We ran r2SCAN meta-GGA on Be in Cu at 600 K and found that its free energy of segregation to grain boundaries is -0.409 eV, its segregation energy at the deepest site is -0.595 eV and its volume added per dissolved atom is -2.80 Å³.